TlBiS2 (R-3m) (temperature: 600, bands: hse06, carriers: electrons, doping: 19) was studied in strained cells' levels (r²SCAN, without spin-orbit coupling), where its conduction-band deformation potential equals 4.2 eV.